DFT results

CrRh3 (space group I4/mmm) | PBEsol+DMFT | electronic specific heat coefficient C_el/T: 29.224 mJ/(mol K²)
Ru4Ni2Pd3 (space group Immm) | PBEsol+DMFT | electronic specific heat coefficient C_el/T: 35.190 mJ/(mol K²)
YTi2Ru3 (space group P4/mmm), (110)-oriented surface, 4.4 Å film | PBEsol+DMFT | electronic specific heat coefficient C_el/T: 21.414 mJ/(mol K²)
α-Sr2VO4 (space group I4/mmm) | PBEsol+DMFT | electronic specific heat coefficient C_el/T: 34.965 mJ/(mol K²)